DFT results

Q: What does r2SCAN+rVV10 give for a vertical tin diselenide/PtTeSe heterostructure of monolayers?
A: The binding energy is 14.0 meV/Å², the spacing is 3.40 Å and the interface dipole is -0.0867 eV.